r2SCAN+rVV10 run on tetragonal Ca4BaTe5 (I4/mmm, tetragonal) finished: unit cell volume = 690.8 Å³, number of formula units Z = 2
r²SCAN run on Cs2PdF6 (Fm-3m) finished: volume of the unit cell (36 atoms) = 731.5 Å³
r²SCAN run on cubic PdTcHf2 (Fm-3m, cubic) finished: volume of the unit cell = 280.6 Å³, number of atoms in the cell = 16, volume per atom = 17.54 Å³
r²SCAN run on orthorhombic In3Zr2Mg3 (Pmmm, orthorhombic) finished: cell volume (Z = 1) = 171.3 Å³
r²SCAN run on orthorhombic HgCd4SeTe4 (Imm2, orthorhombic) finished: conventional cell volume = 679.9 Å³, number of formula units Z = 2
SevenNet-l3i5 (machine-learned potential) run on Mo (Im-3m) finished: unit cell volume = 31.90 Å³, number of atoms in the cell = 2
GGA-PBE run on ScCu (R-3m) finished: cell volume (hexagonal axes, 6 atoms) = 104.1 Å³
HSE06+D3(BJ) run on monoclinic C18H8N4O2 (C2/m, monoclinic) finished: cell volume V (Z = 2) = 625.0 Å³
DFT-LDA run on zinc-blende BP finished: unit cell volume (Z = 4) = 90.69 Å³
BEEF-vdW run on tetragonal CrTi4N4 (I4/m, tetragonal) finished: unit cell volume (Z = 2) = 184.4 Å³
GGA-PBEsol run on orthorhombic ZnNiHf4 (Cmmm, orthorhombic) finished: unit cell volume = 218.0 Å³, number of atoms in the cell = 12, volume per atom = 18.16 Å³
r2SCAN+rVV10 run on triclinic FeC3O3Se (P-1, triclinic) finished: volume of the unit cell = 525.1 Å³, number of formula units Z = 4, volume per atom = 16.41 Å³